1. Fe₂Si (P3̄m1), +0.5% (0001) biaxial strain: PBEsol frequency of the lowest Γ-point optical mode (negative values denote imaginary frequencies) 220.8 cm^-1
2. Cs₂TlCl₅ (I4mm): r2SCAN frequency of the lowest Γ-point optical mode (negative values denote imaginary frequencies) 26.02 cm^-1, one-third of the trace of the high-frequency dielectric tensor 2.683, isotropically averaged refractive index n(λ → ∞) 1.638